Calculated properties

tungstenite (WS2) (P6_3/mmc), defect pair of niobium on the tungsten site and a tungsten vacancy | DFT-HSE06 | (−2/−1) CTL above the VBM 0.70 eV | (−2/−1) CTL below the CBM 0.81 eV
Cs3LiTi7O16 (P1), titanium vacancy, 1a (0.2, 0.1, 0.62) | r2SCAN with HSE06 band edges | (+3/+4) CTL above the VBM 0.04 eV | (+3/+4) CTL below the CBM 4.52 eV | (0/+1) CTL above the VBM 1.35 eV | (0/+1) CTL below the CBM 3.21 eV | (−1/0) CTL above the VBM 1.41 eV | (−1/0) CTL below the CBM 3.15 eV
PNF2 (Cmc2_1), nitrogen vacancy | DFT-HSE06 | (0/+1) CTL above the VBM 3.35 eV | (0/+1) CTL below the CBM 4.31 eV | (−1/0) CTL above the VBM 3.83 eV | (−1/0) CTL below the CBM 3.83 eV
amorphous Al2SiO5, Hf on Al's site, mean over sites | DFT-HSE06 (remark: this method failed its lab check; a learned potential made the glass; HSE06 spreads holes too much in silica) | (0/+1) CTL above the VBM 4.72 eV | (0/+1) CTL below the CBM 1.01 eV | (−1/0) CTL above the VBM 4.53 eV | (−1/0) CTL below the CBM 1.21 eV | (−1/+1) CTL above the VBM 4.63 eV | (−1/+1) CTL below the CBM 1.11 eV
m-HfO2, defect pair of tin on the hafnium site and interstitial oxygen | DFT-r2SCAN (remark: the host may rearrange around Sn_Hf–O_i(-4)) | (−4/−2) CTL above the VBM 3.91 eV
zinc-blende InP (F-43m), Se on P's site next to a vacancy of P | DFT-r2SCAN (remark: the host may rearrange around Se_P–v_P(0)) | (0/+2) CTL above the VBM 0.52 eV
Na14Mg2Te9 (P-3), interstitial Mg | DFT-HSE06 (remark: further charges may be stable) | (0/+2) CTL above the VBM 2.23 eV | (0/+2) CTL below the CBM 0.80 eV
θ-Al2O3 (C2/m), oxygen vacancy | DFT-HSE06 | (0/+2) CTL above the VBM 3.30 eV | (0/+2) CTL below the CBM 3.26 eV | (−1/0) CTL above the VBM 6.51 eV | (−1/0) CTL below the CBM 0.06 eV
MgHg2S3 (Imm2), sulfur vacancy, 4d site at (0, 0.16, 0.25) | DD-RSH-CAM | (0/+2) CTL above the VBM 1.49 eV | (0/+2) CTL below the CBM 0.47 eV
RbBe2P3O10 (C2/c), gallium on the beryllium site | DFT-HSE06 | (−1/+1) CTL above the VBM 5.19 eV | (−1/+1) CTL below the CBM 2.41 eV
tetragonal BaTiO3 (P4mm), interstitial H | DFT-HSE06 (remark: By its imaginary polar vibration the perfect crystal would distort at 0 K, and these numbers are for the undistorted form) | (0/+1) CTL above the VBM 3.35 eV | (0/+1) CTL below the CBM 0.00 eV
Ru2Si3 (Pbcn), antimony on the silicon site, crystallographic site 8d, x/a = 0.13, y/b = 0.4, z/c = 0.4 | r2SCAN with HSE06 band edges (remark: further charges may be stable) | (0/+1) CTL above the VBM 1.09 eV | (0/+1) CTL below the CBM 0.01 eV
BaZnSnS4 (Fdd2), tin-on-zinc antisite defect, site 16b, x/a = 0.11, y/b = 0.12, z/c = 0.75 | DD-RSH-CAM (remark: further charges may be stable) | (+1/+2) CTL above the VBM 2.10 eV | (+1/+2) CTL below the CBM 2.07 eV | (0/+1) CTL above the VBM 2.10 eV | (0/+1) CTL below the CBM 2.07 eV
Ca2AgBiS4 (Fmm2), terbium on the calcium site | r2SCAN with HSE06 band edges (remark: 4f levels left out) | (0/+1) CTL above the VBM 1.31 eV | (0/+1) CTL below the CBM 0.00 eV
Cu2InAlTe4 (I-42m), magnesium on the copper site | r2SCAN+rVV10 with HSE06 band edges (remark: further charges may be stable) | (0/+1) CTL above the VBM 1.17 eV | (0/+1) CTL below the CBM 0.02 eV
CdBe2Se3 (Fdd2), hydrogen interstitial defect | r2SCAN with HSE06 band edges | (−1/+1) CTL above the VBM 1.50 eV | (−1/+1) CTL below the CBM 1.85 eV
Cu2HfTe2S (C2/m), aluminum on the hafnium site | r2SCAN with HSE06 band edges | (−1/0) CTL above the VBM 0.02 eV | (−1/0) CTL below the CBM 0.38 eV
β-SnSe, lithium on the tin site | DFT-HSE06 (remark: By its imaginary polar vibration the perfect crystal would distort at 0 K, and these numbers are for the undistorted form) | (−1/0) CTL above the VBM 0.00 eV | (−1/0) CTL below the CBM 0.48 eV
Rb6InP3S14 (C2/c), rubidium vacancy, 8f site at (0.09, 0.12, 0.09) | r2SCAN+rVV10 with HSE06 band edges (remark: further charges may be stable) | (−1/0) CTL above the VBM 0.89 eV | (−1/0) CTL below the CBM 2.17 eV
t-Se, nitrogen substitutional | r2SCAN+rVV10 with HSE06 band edges | (0/+1) CTL above the VBM 0.19 eV | (0/+1) CTL below the CBM 1.38 eV | (−1/0) CTL above the VBM 0.60 eV | (−1/0) CTL below the CBM 0.97 eV
LiAl(NH2)4 (P21/c), O on N's site, site 4e at 0.31 0.24 0.02 | r2SCAN+rVV10 with HSE06 band edges (remark: further charges may be stable) | (−1/+1) CTL above the VBM 3.75 eV | (−1/+1) CTL below the CBM 1.26 eV
amorphous Si3N4, P on N's site, mean over sites | DFT-r2SCAN (remark: the same calculation in HSE06 failed its lab check in oxides; a learned potential made the glass) | (0/+1) CTL above the VBM 0.53 eV | (−1/0) CTL above the VBM 2.49 eV
K2MgH4 (I4/mmm), lithium on the magnesium site | r2SCAN with HSE06 band edges (remark: further charges may be stable) | (−1/+1) CTL above the VBM 1.88 eV | (−1/+1) CTL below the CBM 2.63 eV
Mg2Zn3SeS4 (I-4m2), fluorine on the sulfur site, 4f site at (0, 0.5, 0.64) | r2SCAN with HSE06 band edges | (−1/+1) CTL above the VBM 2.80 eV | (−1/+1) CTL below the CBM 0.73 eV